formula & symmetry & method & result \\
\hline
orthorhombic Ag$_{4}$TeSe & Amm2, orthorhombic & r2SCAN meta-GGA & volume of the unit cell 273.2 Å³; number of formula units Z 2 \\
rhombohedral CuCNSe & R3m, rhombohedral & DFT (PBEsol) & unit cell volume (hexagonal axes) 230.7 Å³; number of formula units Z 3 \\
BaRu2P2 & I4/mmm & RPBE & volume of the conventional unit cell (Z = 2) 207.2 Å³ \\
cubic Ra$_{2}$GdOsO$_{6}$ & Fm$\bar{3}$m, cubic & r2SCAN meta-GGA & unit cell volume 617.6 Å³; number of formula units Z 4 \\
CaAg6Sn2 & P4/mmm & HSE06 hybrid DFT & unit-cell volume (Z = 1) 196.3 Å³; volume per atom 21.81 Å³ \\
SnGe4Se5 & Immm & DFT (PBEsol) & conventional cell volume 450.1 Å³; number of formula units Z 2; volume per atom 22.50 Å³ \\
monoclinic Y$_{2}$Ni$_{7}$Zn$_{3}$ & P2/m, monoclinic & r2SCAN meta-GGA & unit cell volume 168.2 Å³; number of formula units Z 1 \\
vacancy-ordered double perovskite Rb$_{2}$ZrCl$_{6}$ & - & SevenNet-l3i5+D3(BJ) (machine-learned potential) & cell volume V (Z = 4) 1052 Å³ \\
orthorhombic HfZr$_{2}$SiS$_{8}$ & Pmm2, orthorhombic & DFT (PBEsol) & unit-cell volume 225.1 Å³; number of formula units Z 1; volume per atom 18.75 Å³ \\
InVCl3 & Imma & r2SCAN+U+rVV10 & cell volume (20 atoms) 477.8 Å³; volume per atom 23.89 Å³ \\
TaSi2 & P4/nmm & DFT (PBEsol) & unit-cell volume (Z = 2) 91.13 Å³ \\
monoclinic La$_{6}$GeAs$_{3}$Cl$_{2}$ & C2/m, monoclinic & r2SCAN+rVV10 & volume of the conventional unit cell 683.5 Å³; number of formula units Z 2 \\
cubic PbNbO$_{3}$ & Pm$\bar{3}$m, cubic & DFT (PBEsol) & volume of the unit cell (5 atoms) 65.80 Å³ \\
ZrSc2B6 & R-3m & DFT-LDA & unit cell volume (hexagonal axes, 27 atoms) 261.9 Å³ \\
tetragonal Rb$_{2}$ZrClBr$_{5}$ & I4mm, tetragonal & r2SCAN meta-GGA & conventional cell volume (18 atoms) 611.4 Å³ \\
monoclinic Mo$_{2}$S$_{5}$ & C2, monoclinic & r2SCAN+rVV10 & conventional cell volume 2258 Å³; number of atoms in the cell 112 \\
orthorhombic YMgGe & Pnma, orthorhombic & r2SCAN meta-GGA & unit cell volume 264.4 Å³; number of atoms in the cell 12; volume per atom 22.03 Å³ \\
Y2HfTi3Ir4 & C222 & PET-OMAD-S (machine-learned potential) & cell volume 386.9 Å³; number of atoms in the cell 20 \\
cubic MgIrAgIn & F$\bar{4}$3m, cubic & MS-B86bl & unit cell volume 272.8 Å³; number of formula units Z 4 \\
monoclinic NaN$_{3}$ & - & r2SCAN meta-GGA & unit cell volume (8 atoms) 110.3 Å³ \\
CaCd2Ga2N4 & Cm & PET-OMat-S (machine-learned potential) & unit-cell volume 257.0 Å³; number of atoms in the cell 18; volume per atom 14.28 Å³ \\
FeB-type HfSi & Pnma & r2SCAN meta-GGA & cell volume (8 atoms) 135.4 Å³ \\
cubic Ga$_{2}$Si$_{2}$Te$_{5}$ & F$\bar{4}$3m, cubic & DFT (PBE) & unit cell volume (Z = 8) 3976 Å³ \\
hexagonal Ge$_{5}$Si & P$\bar{6}$2m, hexagonal & r2SCAN meta-GGA & cell volume 267.4 Å³; number of atoms in the cell 12 \\